First-principles data

Formula, Space group, Functional, Surface energy [J/m2]
BiCuO₂PbSe (001), P4/nmm, r2SCAN+rVV10, 0.21